Calculated properties

DFT (r2SCAN) predicts that orthorhombic BaAu (space group Pnma) (under uniaxial strain of +1.5% in the [010] direction) has a maximum first-shell Ba–neighbour separation r_max of 3.441 Å and an average Poisson strain of -0.734 %.